Computed values

When PrAgSn (No. 186) is calculated with r2SCAN, the N(E_F) is 0.13 per eV per atom. When Nb2CuGa (P4/mmm) is calculated with r2SCAN, the N(E_F) is 0.46 per eV per atom. When HfOsAs (P-62m) is calculated with r2SCAN, the N(E_F) is 0.62 per eV per atom. We ran r²SCAN+rVV10 on La3BiSb2 (No. 71) and found that its N(E_F) is 0.076 per eV per atom.